{"compound": "Mn₃VTiZr", "space_group": "R3m", "method": "PBEsol+DMFT at 600 K with a fixed double counting", "DMFT magnetic-ion character of the band-edge states (lesser of the two edge values, 0 if there is no gap or a broad band defines it) [%]": 0.00, "electronic heat capacity coefficient by DMFT [mJ/(mol K²)]": 50.4}
{"compound": "LaAm2N3", "space_group": "C2/m", "method": "r2SCAN meta-GGA", "E_hull [meV per atom]": 27, "atomization energy per atom [eV per atom]": 5.16, "electronic DOS g(EF) [per eV per atom]": 0.51, "unenhanced Sommerfeld coefficient γ [mJ/(mol K²)]": 7.26, "D_calc [g/cm3]": 11.19, "formation energy per atom including spin-orbit coupling [eV per atom]": -1.424}
{"compound": "AgAsTeO₆", "space_group": "P3̄1c", "method": "r2SCAN meta-GGA", "constant-volume heat capacity at 50 K [J/(mol K)]": 33.3, "constant-volume heat capacity at 100 K [J/(mol K)]": 66.6, "constant-volume heat capacity at 200 K [J/(mol K)]": 125.1, "constant-volume heat capacity at 298 K [J/(mol K)]": 162.9, "constant-volume heat capacity at 600 K [J/(mol K)]": 204.3, "constant-volume heat capacity at 1000 K [J/(mol K)]": 216.9}
{"compound": "BiYTe₃", "space_group": "P2₁/m", "method": "r²SCAN+rVV10", "constant-volume heat capacity at 50 K [J/(mol K)]": 70.0, "constant-volume heat capacity at 100 K [J/(mol K)]": 104.5, "constant-volume heat capacity at 200 K [J/(mol K)]": 119.0, "constant-volume heat capacity at 298 K [J/(mol K)]": 122.0, "constant-volume heat capacity at 600 K [J/(mol K)]": 124.0, "constant-volume heat capacity at 1000 K [J/(mol K)]": 124.5}
{"compound": "RuNb₂Zr", "space_group": "Immm", "method": "r2SCAN meta-GGA", "E_hull [meV per atom]": 56, "atomization energy per atom [eV per atom]": 6.52, "electronic DOS g(EF) [per eV per atom]": 0.52, "unenhanced Sommerfeld coefficient γ [mJ/(mol K²)]": 4.88, "D_calc [g/cm3]": 8.83}
{"compound": "Zr₅O₂N", "space_group": "C2/c", "method": "r2SCAN meta-GGA", "E_hull [meV per atom]": 51, "atomization energy per atom [eV per atom]": 6.80, "electronic DOS g(EF) [per eV per atom]": 0.43, "unenhanced Sommerfeld coefficient γ [mJ/(mol K²)]": 8.00, "D_calc [g/cm3]": 6.94}
{"compound": "InMnRh₂", "space_group": "P4/mmm", "method": "r2SCAN meta-GGA", "E_hull [meV per atom]": 27, "atomization energy per atom [eV per atom]": 4.63, "electronic DOS g(EF) [per eV per atom]": 0.27, "unenhanced Sommerfeld coefficient γ [mJ/(mol K²)]": 2.56, "D_calc [g/cm3]": 10.22}
{"compound": "Pt₄CoGe₃", "space_group": "I4/mmm", "system": "constrained to the CoPt₄Cu₃ lattice", "method": "PBEsol+DMFT", "coefficient of the T-linear term in the electronic heat capacity [mJ/(mol K²)]": 16.808}
{"compound": "SnBa₄P", "space_group": "P4/mmm", "method": "r2SCAN meta-GGA", "E_hull [meV per atom]": 32, "atomization energy per atom [eV per atom]": 3.34, "electronic DOS g(EF) [per eV per atom]": 0.27, "unenhanced Sommerfeld coefficient γ [mJ/(mol K²)]": 3.84, "D_calc [g/cm3]": 4.48, "formation energy per atom including spin-orbit coupling [eV per atom]": -0.873}
{"compound": "NbVCAs", "space_group": "P-3m1", "method": "r2SCAN meta-GGA", "E_hull [meV per atom]": 52, "atomization energy per atom [eV per atom]": 6.05, "electronic DOS g(EF) [per eV per atom]": 0.46, "unenhanced Sommerfeld coefficient γ [mJ/(mol K²)]": 4.32, "D_calc [g/cm3]": 7.32}
{"compound": "Bi₃TiLa", "space_group": "Pbcm", "method": "r²SCAN+rVV10", "E_hull [meV per atom]": 1, "atomization energy per atom [eV per atom]": 4.02, "electronic DOS g(EF) [per eV per atom]": 0.44, "unenhanced Sommerfeld coefficient γ [mJ/(mol K²)]": 5.25, "D_calc [g/cm3]": 9.40, "formation energy per atom including spin-orbit coupling [eV per atom]": -0.642}
{"compound": "TlRbSiS₃", "space_group": "C2/m", "method": "r²SCAN+rVV10", "constant-volume heat capacity at 50 K [J/(mol K)]": 61.8, "constant-volume heat capacity at 100 K [J/(mol K)]": 93.0, "constant-volume heat capacity at 200 K [J/(mol K)]": 121.8, "constant-volume heat capacity at 298 K [J/(mol K)]": 133.8, "constant-volume heat capacity at 600 K [J/(mol K)]": 145.2, "constant-volume heat capacity at 1000 K [J/(mol K)]": 148.2}
{"compound": "CrVAs₂", "space_group": "Pmc2₁", "method": "PBEsol+DMFT", "coefficient of the T-linear term in the electronic heat capacity [mJ/(mol K²)]": 12.668}
{"compound": "CoTi₂Zr", "space_group": "Cmcm", "method": "r2SCAN meta-GGA", "E_hull [meV per atom]": 45, "atomization energy per atom [eV per atom]": 5.10, "electronic DOS g(EF) [per eV per atom]": 0.90, "unenhanced Sommerfeld coefficient γ [mJ/(mol K²)]": 8.44, "D_calc [g/cm3]": 6.09}
{"compound": "CdAg₂GeTe₄", "space_group": "I4̄", "method": "r²SCAN+rVV10, quasi-harmonic to first order, at constant pressure, with the electrons' part, if any", "heat capacity at constant pressure at 300 K (r2SCAN) [J/(mol K)]": 194.4}
{"compound": "CoNi2Rh", "space_group": "I4/mmm", "method": "r2SCAN meta-GGA", "E_hull [meV per atom]": 10, "atomization energy per atom [eV per atom]": 4.87, "electronic DOS g(EF) [per eV per atom]": 0.74, "unenhanced Sommerfeld coefficient γ [mJ/(mol K²)]": 6.96, "D_calc [g/cm3]": 9.97}
{"compound": "C₈H₁₀K₂N₂Zn", "space_group": "C2/c", "method": "r²SCAN+rVV10", "vibrational entropy S_vib at T = 50 K [J/(mol K)]": 55, "vibrational entropy S_vib at T = 100 K [J/(mol K)]": 150, "vibrational entropy S_vib at T = 200 K [J/(mol K)]": 315, "vibrational entropy S_vib at T = 298 K [J/(mol K)]": 442, "vibrational entropy S_vib at T = 600 K [J/(mol K)]": 704, "vibrational entropy S_vib at T = 1000 K [J/(mol K)]": 927}
{"compound": "In₂Sc₂GaN₅", "space_group": "C2/m", "method": "GGA-PBEsol", "frequency of the lowest Γ-point optical mode (negative values denote imaginary frequencies) [cm^-1]": 112.6, "average linear thermal expansion coefficient at 300 K [ppm/°C]": 11.00, "mean Gruneisen parameter ⟨γ⟩ (300 K)": 2.209, "molar heat capacity at constant pressure and 300 K [J/(mol K)]": 206.9, "standard entropy at 298.15 K [J/(mol K)]": 210.6}
{"compound": "VFe2Pt9", "space_group": "P4/mmm", "method": "r2SCAN meta-GGA", "E_hull [meV per atom]": 0.0, "atomization energy per atom [eV per atom]": 5.81, "electronic DOS g(EF) [per eV per atom]": 0.70, "unenhanced Sommerfeld coefficient γ [mJ/(mol K²)]": 19.8, "D_calc [g/cm3]": 18.06, "formation energy per atom including spin-orbit coupling [eV per atom]": -0.365}
{"compound": "Al₅Co₂Ba", "space_group": "Immm", "method": "r2SCAN meta-GGA", "E_hull [meV per atom]": 129, "atomization energy per atom [eV per atom]": 3.99, "electronic DOS g(EF) [per eV per atom]": 0.48, "unenhanced Sommerfeld coefficient γ [mJ/(mol K²)]": 9.04, "D_calc [g/cm3]": 4.32}
{"compound": "LaTa3O9", "space_group": "Pnma", "method": "r2SCAN meta-GGA", "vibrational entropy S_vib at T = 50 K [J/(mol K)]": 20, "vibrational entropy S_vib at T = 100 K [J/(mol K)]": 68, "vibrational entropy S_vib at T = 200 K [J/(mol K)]": 170, "vibrational entropy S_vib at T = 298 K [J/(mol K)]": 259, "vibrational entropy S_vib at T = 600 K [J/(mol K)]": 452, "vibrational entropy S_vib at T = 1000 K [J/(mol K)]": 610}
{"compound": "Bi₂MoTi₆", "space_group": "P6̄2m", "method": "r2SCAN meta-GGA", "E_hull [meV per atom]": 109, "atomization energy per atom [eV per atom]": 4.34, "electronic DOS g(EF) [per eV per atom]": 0.75, "unenhanced Sommerfeld coefficient γ [mJ/(mol K²)]": 15.93, "D_calc [g/cm3]": 7.73, "formation energy per atom including spin-orbit coupling [eV per atom]": -0.063}
{"compound": "Cu₂K₃Cl₆", "space_group": "Immm", "method": "r²SCAN+rVV10", "E_hull [meV per atom]": 0.0, "atomization energy per atom [eV per atom]": 3.32, "electronic DOS g(EF) [per eV per atom]": 0.10, "unenhanced Sommerfeld coefficient γ [mJ/(mol K²)]": 2.6, "D_calc [g/cm3]": 2.80}
{"compound": "Sc₂Se₃", "space_group": "C2/c", "method": "r2SCAN meta-GGA", "constant-volume heat capacity at 50 K [J/(mol K)]": 37.0, "constant-volume heat capacity at 100 K [J/(mol K)]": 81.0, "constant-volume heat capacity at 200 K [J/(mol K)]": 110.0, "constant-volume heat capacity at 298 K [J/(mol K)]": 118.0, "constant-volume heat capacity at 600 K [J/(mol K)]": 123.0, "constant-volume heat capacity at 1000 K [J/(mol K)]": 124.0}
{"compound": "Co₂TaMg", "space_group": "P4/mmm", "method": "PBEsol+DMFT", "coefficient of the T-linear term in the electronic heat capacity [mJ/(mol K²)]": 15.820}
{"compound": "Ga₂O₅P", "space_group": "P1̄", "method": "r2SCAN meta-GGA", "constant-volume heat capacity at 50 K [J/(mol K)]": 17.6, "constant-volume heat capacity at 100 K [J/(mol K)]": 52.0, "constant-volume heat capacity at 200 K [J/(mol K)]": 104.0, "constant-volume heat capacity at 298 K [J/(mol K)]": 135.2, "constant-volume heat capacity at 600 K [J/(mol K)]": 175.2, "constant-volume heat capacity at 1000 K [J/(mol K)]": 189.6}
{"compound": "Co₃Ir₃W₂", "space_group": "P6̄m2", "method": "PBEsol+DMFT", "coefficient of the T-linear term in the electronic heat capacity [mJ/(mol K²)]": 28.024}
{"compound": "VHf₃P₄", "space_group": "P3m1", "system": "constrained to the Hf₃TiP₄ lattice", "method": "PBEsol+DMFT", "coefficient of the T-linear term in the electronic heat capacity [mJ/(mol K²)]": 19.632}
{"compound": "InLa₅S₈", "space_group": "I4̄", "method": "r2SCAN meta-GGA", "vibrational entropy S_vib at T = 50 K [J/(mol K)]": 62, "vibrational entropy S_vib at T = 100 K [J/(mol K)]": 181, "vibrational entropy S_vib at T = 200 K [J/(mol K)]": 372, "vibrational entropy S_vib at T = 298 K [J/(mol K)]": 500, "vibrational entropy S_vib at T = 600 K [J/(mol K)]": 736, "vibrational entropy S_vib at T = 1000 K [J/(mol K)]": 914}
{"compound": "Ga₂MgSr₅", "space_group": "I4/mcm", "method": "r2SCAN meta-GGA", "E_hull [meV per atom]": 18, "atomization energy per atom [eV per atom]": 2.31, "electronic DOS g(EF) [per eV per atom]": 0.86, "unenhanced Sommerfeld coefficient γ [mJ/(mol K²)]": 16.24, "D_calc [g/cm3]": 3.24}
{"compound": "Hf₃GaN₂", "space_group": "P6₃/mmc", "method": "a learned potential, quasi-harmonic to first order, at constant pressure, without any electrons' part, on a structure that the potential relaxed and DFT didn't", "MLIP-predicted specific heat at constant pressure at 300 K [J/(mol K)]": 127.2}
{"compound": "Ru₈Ni", "space_group": "I4/mmm", "method": "PBEsol+DMFT", "coefficient of the T-linear term in the electronic heat capacity [mJ/(mol K²)]": 26.721}